## Ba3RhC4 (space group C2/m)
r2SCAN results
Ba 5p orbital occupancy per atom: 6.0
occupied Ba 5p band center relative to the Fermi level: -14.24 eV
Rh 4d orbital occupancy per atom: 8.5
occupied Rh 4d band center relative to the Fermi level: -2.29 eV
C 2p orbital occupancy per atom: 3.4
occupied C 2p band center relative to the Fermi level: -4.77 eV

## Zn2Mo3O8 (space group P63mc)
r2SCAN+U results
Zn 3d orbital occupancy per atom: 9.9
Zn 3d-band center vs. VBM (occupied states): -4.94 eV
Mo 4d orbital occupancy per atom: 3.9
Mo 4d-band center vs. VBM (occupied states): -3.38 eV
O 2p orbital occupancy per atom: 5.0
O 2p-band center vs. VBM (occupied states): -3.82 eV

## Tb2Ru3Ge5 (space group Ibam)
r2SCAN results
Tb 5d orbital occupancy per atom: 2.2
occupied Tb 5d band center relative to the Fermi level: -2.91 eV
Ru 4d orbital occupancy per atom: 7.5
occupied Ru 4d band center relative to the Fermi level: -2.58 eV
Ge 4s orbital occupancy per atom: 1.3
occupied Ge 4s band center relative to the Fermi level: -9.23 eV

## Y3CuAl3Ge2 (space group P-62m)
r2SCAN results
Ge 4s orbital occupancy per atom: 1.3
occupied Ge 4s band center relative to the Fermi level: -9.00 eV
Ge 4p orbital occupancy per atom: 3.0
occupied Ge 4p band center relative to the Fermi level: -2.92 eV